DFT results

With PBEsol+DMFT at 600 K with J = 0.1 eV, we obtain for cubic perovskite BaMoO3 (Pm-3m) (j: 0.1, double counting: following, bands: pbesol, kelvin: 600) a magnetic ions' share of the states at the poorer edge of the gap by DMFT, taken as 0 if there is no gap or a wide band sets it of 0.00 %.

Calculations on Ti2VO6 (P4_2/mnm) with PBEsol+DMFT at 600 K yield a magnetic ions' share of the states at the poorer edge of the gap by DMFT, taken as 0 if there is no gap or a wide band sets it of 72 %.

Calculations on ZrTiMn4 (P6_3mc) (double counting: fixed, bands: r2scan, kelvin: 600) with r²SCAN+DMFT at 600 K with a fixed double counting yield a magnetic ions' share of the states at the poorer edge of the gap by DMFT, taken as 0 if there is no gap or a wide band sets it of 0.00 %.

With r²SCAN+DMFT at 600 K with a fixed double counting, we obtain for MnPd4Al3 (R-3m) a magnetic ions' share of the states at the poorer edge of the gap by DMFT, taken as 0 if there is no gap or a wide band sets it of 0.00 %.